Q: What does DFT (PBEsol) give for Mo2CoNiSi2 (R-3m)?
A: The cell volume V (hexagonal axes, Z = 3) is 256.2 Å³ and the volume per atom is 14.23 Å³.